First-principles data

Formula  Symmetry  System  Theory  Remark  Result
C12H6Li2O4  P21/c  Cl on O's site, site 4e at 0.08 0.04 0.69  r2SCAN+rVV10 with HSE06 band edges  further charges may be stable  transition level above valence band (+1/0) 1.77 eV; transition level below conduction band (+1/0) 1.49 eV
InAlP2  P-4m2  interstitial P  HSE06  -  transition level above valence band (+1/0) 1.16 eV; transition level below conduction band (+1/0) 1.11 eV; transition level above valence band (0/-1) 1.36 eV; transition level below conduction band (0/-1) 0.91 eV
Be2Ge2AsP3  C2  Be on Ge's site  r2SCAN with HSE06 band edges  further charges may be stable  transition level above valence band (0/-1) 0.04 eV; transition level below conduction band (0/-1) 1.45 eV; transition level above valence band (-1/-2) 0.14 eV; transition level below conduction band (-1/-2) 1.34 eV
monoclinic ZrO2  P21/c  Ca on Zr's site next to Ti on Zr's site  r²SCAN  -  transition level above valence band (-2/-3) 3.89 eV
rhombohedral tetraaluminium tricarbide  R-3m  point defect N_C, multiplicity 6, Wyckoff letter c, fractional position 0, 0, 0.22  HSE06  further charges may be stable  transition level above valence band (+1/0) 2.14 eV; transition level below conduction band (+1/0) 0.02 eV
Ba2Sr3As4  P21/c  point defect C_As, Wyck. 4e, frac. coords [0.0, 0.11, 0.61]  HSE06  -  transition level above valence band (+1/0) 0.63 eV; transition level below conduction band (+1/0) 0.66 eV; transition level above valence band (0/-1) 1.03 eV; transition level below conduction band (0/-1) 0.26 eV
KSi2P3  C2/c  point defect Ge_P, at (0.13, 0.19, 0.32), Wyckoff 8f  r2SCAN with HSE06 band edges  -  transition level above valence band (+1/0) 0.39 eV; transition level below conduction band (+1/0) 1.29 eV; transition level above valence band (0/-1) 0.98 eV; transition level below conduction band (0/-1) 0.70 eV
AgCuCdSiS4  I-4  point defect V_Si  HSE06  -  transition level above valence band (-3/-4) 2.10 eV; transition level below conduction band (-3/-4) 0.01 eV
BiPS4  Ibca  N on S's site, site 16f at 0.07 0.0 0.66  HSE06  -  transition level above valence band (+3/-1) 0.84 eV; transition level below conduction band (+3/-1) 1.44 eV
Ba2BiInSe5  Cmc21  point defect N_Se, position 4a, x/a = 0, y/b = 0.04, z/c = 0.63  HSE06  further charges may be stable  transition level above valence band (0/-1) 0.38 eV; transition level below conduction band (0/-1) 1.40 eV
niobium trisulphide  P21/c  point defect P_S, Wyck. 4e, frac. coords [0.13, 0.07, 0.92]  DD-RSH-CAM  -  transition level above valence band (+1/0) 0.46 eV; transition level below conduction band (+1/0) 0.66 eV; transition level above valence band (0/-1) 0.94 eV; transition level below conduction band (0/-1) 0.18 eV
ordered Mg0.5Zn0.5Se  Pmn21  point defect Se_Zn  r2SCAN+rVV10 with HSE06 band edges  -  transition level above valence band (-1/-2) 1.98 eV; transition level below conduction band (-1/-2) 1.03 eV
Ta2O3(TeO3)2  P21/c  point defect Te_i  r2SCAN with HSE06 band edges  further charges may be stable  transition level above valence band (+6/+4) 1.18 eV; transition level below conduction band (+6/+4) 3.50 eV; transition level above valence band (+4/+2) 2.49 eV; transition level below conduction band (+4/+2) 2.19 eV; transition level above valence band (+2/0) 2.82 eV; transition level below conduction band (+2/0) 1.85 eV
Rb2YScTe4  P2/m  point defect V_Rb, position 1a, x/a = 0, y/b = 0, z/c = 0  r2SCAN+rVV10 with HSE06 band edges  further charges may be stable  transition level above valence band (0/-1) 0.10 eV; transition level below conduction band (0/-1) 1.66 eV
beryllium monoxide  P42/mnm  point defect Be_i  r2SCAN with HSE06 band edges  further charges may be stable  transition level above valence band (-2/-3) 8.12 eV; transition level below conduction band (-2/-3) 1.02 eV; transition level above valence band (-3/-4) 8.33 eV; transition level below conduction band (-3/-4) 0.81 eV
Y3CuO6  P-1  point defect V_Y, 2i site at (0.39, 0.47, 0.73)  r2SCAN with HSE06 band edges  further charges may be stable  transition level above valence band (-1/-2) 1.73 eV; transition level below conduction band (-1/-2) 0.53 eV; transition level above valence band (-2/-3) 1.79 eV; transition level below conduction band (-2/-3) 0.46 eV